Calculated properties

Q: What does PBEsol+DMFT give for LiFe2Si (Fm-3m)?
A: The Sommerfeld constant is 32.676 mJ/(mol K²).

Q: What does PBEsol+DMFT give for CoCr$_{3}$ (Cmcm, no. 63)?
A: The Sommerfeld constant is 46.56 mJ/(mol K²).

Task: estimate the PBEsol+DMFT result for Ga$_{2}$Nb$_{6}$C (P4/mmm, no. 123).
Answer: Sommerfeld constant 14.940 mJ/(mol K²)

Task: estimate the PBEsol+DMFT result for ordered CoAl$_{0.5}$Ga$_{0.5}$ (Fm$\bar{3}$m, no. 225).
Answer: Sommerfeld constant 2.730 mJ/(mol K²)

Q: What does PBEsol+DMFT give for NiPd$_{2}$Si$_{4}$ (C2/m, no. 12) (-1.6% uniaxial strain parallel to [100])?
A: The Sommerfeld constant is 5.607 mJ/(mol K²).

Q: What does PBEsol+DMFT give for HfRhCoGa (F-43m) (+1.2% shear strain between [110] and [001])?
A: The Sommerfeld constant is 21.056 mJ/(mol K²).

Task: estimate the PBEsol+DMFT result for a slab model of the (100) surface of FeScSi (film thickness ~10 Å, plane indexed on the ordered lattice).
Answer: Sommerfeld constant 11.667 mJ/(mol K²)

Task: estimate the PBEsol+DMFT result for Al$_{4}$NiGe (P4/mmm, no. 123).
Answer: Sommerfeld constant 4.392 mJ/(mol K²)